First-principles data

When monoclinic Dy2O3 (C2/m) (at 300 K) is calculated with r2SCAN, the median free path (heat carriers) is 25 nm, the median speed (heat carriers) is 2.7 km/s and the median lifetime (heat carriers) is 8.4 ps.